Q: What does AM05 give for orthorhombic CuSi (No. 71)?
A: The volume of the unit cell is 109.3 Å³, the number of atoms in the cell is 8 and the volume per atom is 13.67 Å³.

Q: What does GFN1-xTB (tight binding) give for rhombohedral B5P3As2 (No. 160)?
A: The volume of the unit cell (hexagonal axes) is 372.0 Å³ and the number of formula units Z is 3.

Task: estimate the r²SCAN result for orthorhombic AlTlF6 (No. 74).
Answer: volume of the unit cell (32 atoms) 587.2 Å³

Task: estimate the HSEsol result for monoclinic Zn2MoO7Se (No. 4).
Answer: volume of the unit cell 301.0 Å³ and number of formula units Z 2

Task: estimate the rVV10 result for orthorhombic neodymium scandate (NdScO3) (No. 62).
Answer: volume of the unit cell (Z = 4) 266.4 Å³ and volume per atom 13.32 Å³

Q: What does GGA-PBEsol give for TiNbRu3Ag (Amm2)?
A: The volume of the unit cell is 177.1 Å³ and the number of atoms in the cell is 12.

Q: What does r²SCAN+D3(BJ) give for monoclinic GaIn2TeSe2 (No. 8)?
A: The volume of the unit cell (24 atoms) is 717.7 Å³.

Task: estimate the GGA-PBEsol result for BaV2P2 (I4/mmm).
Answer: volume of the unit cell 189.6 Å³ and number of formula units Z 2

Q: What does WC give for Sn2SSe (P4/mmm)?
A: The volume of the unit cell is 102.9 Å³ and the number of formula units Z is 1.

Task: estimate the SevenNet-l3i5 (machine-learned potential) result for tetragonal HgCd2SSe2 (No. 119).
Answer: volume of the unit cell 347.8 Å³, number of formula units Z 2 and volume per atom 28.98 Å³

Q: What does r²SCAN give for gallium-I?
A: The volume of the unit cell is 153.5 Å³ and the number of atoms in the cell is 8.

Q: What does vdW-DF2 give for trigonal ZnHg2Mg3Se6 (No. 156)?
A: The volume of the unit cell is 353.3 Å³ and the number of formula units Z is 1.

Q: What does r²SCAN+U give for monoclinic copper tungstate (CuWO4) (No. 15)?
A: The volume of the unit cell is 450.7 Å³ and the number of formula units Z is 4.

Task: estimate the r²SCAN result for monoclinic RuSr3O6 (No. 12).
Answer: volume of the unit cell 294.1 Å³, number of atoms in the cell 20 and volume per atom 14.71 Å³

Task: estimate the r²SCAN result for Fe3Co8Be2Si3 (Pm-3m).
Answer: volume of the unit cell 164.6 Å³ and number of formula units Z 1

Task: estimate the GGA-PBEsol result for tetragonal ScGeTaO6 (No. 102).
Answer: volume of the unit cell (18 atoms) 197.4 Å³

Task: estimate the r²SCAN+rVV10 result for rock-salt neptunium bismuthide.
Answer: volume of the unit cell 268.0 Å³ and number of formula units Z 4

Task: estimate the MACE-MPA-0 (machine-learned potential) result for tetragonal Ti2YLaO6 (No. 123).
Answer: volume of the unit cell 121.1 Å³ and number of atoms in the cell 10

Q: What does PET-MAD-S 1.6 (machine-learned potential) give for orthorhombic ZnMgO2 (No. 25)?
A: The volume of the unit cell is 141.9 Å³ and the number of formula units Z is 3.

Q: What does r²SCANh give for orthorhombic TiP2S6 (No. 43)?
A: The volume of the unit cell (72 atoms) is 1889 Å³.

Q: What does r²SCAN give for orthorhombic LaBa3As2 (No. 71)?
A: The volume of the unit cell (12 atoms) is 427.7 Å³.

Task: estimate the MACE-MPA-0 (machine-learned potential) result for InAlGaAs2Sb (Cm).
Answer: volume of the unit cell 662.8 Å³ and number of formula units Z 4

Q: What does r²SCAN+rVV10 give for SrRhSn (P4/nmm)?
A: The volume of the unit cell (6 atoms) is 152.5 Å³.

Task: estimate the r²SCAN result for BaSrGa2Cl10 (Imm2).
Answer: volume of the unit cell 730.6 Å³, number of formula units Z 2 and volume per atom 26.09 Å³